DFT results

HoPtSi [Pnma, orthorhombic]
functional: r2SCAN meta-GGA
plasma energy in r2SCAN: 4.24 eV
resistivity at 300 K of a square wire 8 nm wide in r2SCAN: 33.3 μΩ cm
phonon-limited resistivity at 77 K by Ziman's formula in r2SCAN: 5.78 μΩ cm
Drude lifetime of the electrons at 300 K in r2SCAN: 8.5 fs
rise of the phonon-limited resistivity with temperature at 300 K: 0.358 % per K
ratio of the highest to the lowest resistivity by direction in r2SCAN: 2.21

Y<sub>5</sub>Cu<sub>2</sub>Bi [I4/mcm, tetragonal]
functional: the bands' velocities (r2SCAN, with PBEsol's spin-orbit correction)
plasma energy in r2SCAN: 2.07 eV

stage-1 KC<sub>8</sub>
functional: r2SCAN meta-GGA
plasma energy in r2SCAN: 4.18 eV
resistivity at 300 K of a square wire 8 nm wide in r2SCAN: 13.3 μΩ cm
phonon-limited resistivity at 77 K by Ziman's formula in r2SCAN: 1.28 μΩ cm
Drude lifetime of the electrons at 300 K in r2SCAN: 26.7 fs
rise of the phonon-limited resistivity with temperature at 300 K in r2SCAN: 0.575 % per K
ratio of the highest to the lowest resistivity by direction: 33.56
observed: plasma energy 5.8 eV (unscreened, graphite intercalation compound, EELS)

Hf<sub>3</sub>InC<sub>2</sub> MAX phase
functional: the bands' velocities (r2SCAN, with PBEsol's spin-orbit correction)
plasma energy in r2SCAN: 3.58 eV